Computed values

orthorhombic Ba3GeO [Imma, #74]; HSE06; cell volume V (20 atoms) 619.6 Å³; volume per atom 30.98 Å³
rhombohedral LaY2B6C3 [R-3m, #166]; r²SCAN; cell volume V (hexagonal axes, Z = 3) 426.2 Å³; volume per atom 11.84 Å³
triclinic La4CuZnRh2O12 [P-1, #2]; r2SCAN+U; cell volume V 249.0 Å³; number of atoms in the cell 20; volume per atom 12.45 Å³
triclinic C15H17N5O [P-1, #2]; r2SCAN+rVV10; cell volume V 664.2 Å³; number of formula units Z 2
rhombohedral K2MnGeF6 [R-3, #148]; PBEsol; cell volume V (hexagonal axes) 461.7 Å³; number of atoms in the cell 30
WPtSe2Te2 [P-3m1]; vdW-DF-C09; cell volume V (6 atoms) 139.9 Å³; volume per atom 23.31 Å³
hexagonal Sc5Ni3 [P63/mcm, #193]; PBEsol; cell volume V 277.6 Å³; number of atoms in the cell 16
cubic ZrTe3O8 [Ia-3, #206]; HSEsol; cell volume V (96 atoms) 1427 Å³
SrB6 [Pm-3m]; LDA; cell volume V (Z = 1) 70.96 Å³
ZnGaN2 [P-4m2]; rVV10; cell volume V (Z = 1) 48.77 Å³
monoclinic RhSnS3 [P21/m, #11]; r2SCAN+rVV10; cell volume V (Z = 2) 197.8 Å³
CaLaMn2O6 [Fm-3m]; PBEsol; cell volume V (Z = 4) 436.4 Å³; volume per atom 10.91 Å³
tetragonal CeSeCl [P4/nmm, #129]; SevenNet-l3i5 (machine-learned potential); cell volume V 147.5 Å³; number of formula units Z 2
orthorhombic Sn3GeO8 [Pmmm, #47]; PBE; cell volume V 143.2 Å³; number of formula units Z 1
trigonal BaY2Se3 [P-3m1, #164]; r²SCAN; cell volume V (6 atoms) 163.3 Å³; volume per atom 27.22 Å³
tetragonal La2Cu2Ga [P4/mbm, #127]; r²SCAN; cell volume V (Z = 2) 229.4 Å³